Simulation summary

r2SCAN+rVV10 predicts that Mo₃Cs₂As₃ in P-6m2 has an absorption cross section per unit volume of a small sphere in water from 400 to 700 nm of 10 μm²/μm³ and an absorption cross section per unit volume of a small sphere in water from 700 to 1350 nm of 2.6 μm²/μm³.

DFT (r2SCAN) predicts that Zr2PtZn16 in R3m has an absorption cross section per unit volume of a small sphere in water from 400 to 700 nm of 11 μm²/μm³ and an absorption cross section per unit volume of a small sphere in water from 700 to 1350 nm of 5.2 μm²/μm³.

DFT (r2SCAN) gives BiZnSr₂N in P4/mmm an absorption cross section per unit volume of a small sphere in water from 400 to 700 nm of 17 μm²/μm³ and an absorption cross section per unit volume of a small sphere in water from 700 to 1350 nm of 6.7 μm²/μm³.

DFT (r2SCAN) gives Ni₃Y₃Si in C2/m an absorption cross section per unit volume of a small sphere in water from 400 to 700 nm of 20 μm²/μm³ and an absorption cross section per unit volume of a small sphere in water from 700 to 1350 nm of 5.8 μm²/μm³.

DFT (r2SCAN) predicts that IrRuMnNb in F-43m has an absorption cross section per unit volume of a small sphere in water from 400 to 700 nm of 6.3 μm²/μm³ and an absorption cross section per unit volume of a small sphere in water from 700 to 1350 nm of 3.5 μm²/μm³.

DFT (r2SCAN) gives Ga₃Pd₂Zr₂ in C2/m an absorption cross section per unit volume of a small sphere in water from 400 to 700 nm of 16 μm²/μm³ and an absorption cross section per unit volume of a small sphere in water from 700 to 1350 nm of 5.1 μm²/μm³.

DFT (r2SCAN) gives Ag₃Sr₂Ba in P4/mmm an absorption cross section per unit volume of a small sphere in water from 400 to 700 nm of 25 μm²/μm³ and an absorption cross section per unit volume of a small sphere in water from 700 to 1350 nm of 16 μm²/μm³.

DFT (r2SCAN) predicts that Au₂AgMg in I4/mmm has an absorption cross section per unit volume of a small sphere in water from 400 to 700 nm of 23 μm²/μm³ and an absorption cross section per unit volume of a small sphere in water from 700 to 1350 nm of 1.8 μm²/μm³.

DFT (r2SCAN) predicts that NiPd2Pt in C2/m has an absorption cross section per unit volume of a small sphere in water from 400 to 700 nm of 14 μm²/μm³ and an absorption cross section per unit volume of a small sphere in water from 700 to 1350 nm of 3.0 μm²/μm³.

DFT (r2SCAN) gives Sr4TlSn3 in Pmm2 an absorption cross section per unit volume of a small sphere in water from 400 to 700 nm of 14 μm²/μm³ and an absorption cross section per unit volume of a small sphere in water from 700 to 1350 nm of 5.4 μm²/μm³.

DFT (r2SCAN) predicts that Zn₃AuLa in I4mm has an absorption cross section per unit volume of a small sphere in water from 400 to 700 nm of 24 μm²/μm³ and an absorption cross section per unit volume of a small sphere in water from 700 to 1350 nm of 4.2 μm²/μm³.

r2SCAN+rVV10 gives ordered YTe₀.₂₅Se₀.₇₅ in Pm-3m an absorption cross section per unit volume of a small sphere in water from 400 to 700 nm of 49 μm²/μm³ and an absorption cross section per unit volume of a small sphere in water from 700 to 1350 nm of 5.6 μm²/μm³.

DFT (r2SCAN) predicts that IrTe₂ in C2/m has an absorption cross section per unit volume of a small sphere in water from 400 to 700 nm of 8.5 μm²/μm³ and an absorption cross section per unit volume of a small sphere in water from 700 to 1350 nm of 3.4 μm²/μm³.

r2SCAN+U gives BaSrNiO4 in I4mm an absorption cross section per unit volume of a small sphere in water from 400 to 700 nm of 22 μm²/μm³ and an absorption cross section per unit volume of a small sphere in water from 700 to 1350 nm of 16 μm²/μm³.

r2SCAN+rVV10 gives CaMgBi2 in I4/mmm an absorption cross section per unit volume of a small sphere in water from 400 to 700 nm of 8.3 μm²/μm³ and an absorption cross section per unit volume of a small sphere in water from 700 to 1350 nm of 12 μm²/μm³.

DFT (r2SCAN) gives Ba3Si2N4 in Imma an absorption cross section per unit volume of a small sphere in water from 400 to 700 nm of 9.8 μm²/μm³ and an absorption cross section per unit volume of a small sphere in water from 700 to 1350 nm of 16 μm²/μm³.